rhombohedral BiFeO3 (R3c); r2SCAN; volume of the unit cell (hexagonal axes, Z = 6) 373.4 Å³